We ran r²SCAN on Rh2ZrIn (I4/mmm) and found that its phonon energy at which the cumulative resistivity at 77 K reaches 50% of its total is 13 meV.